CaLaCrSnO6 [Pc] by r2SCAN+U → V/N 12.2 Å³/atom
C14H19NO4 [P-1] by r2SCAN+rVV10 → V/N 8.3 Å³/atom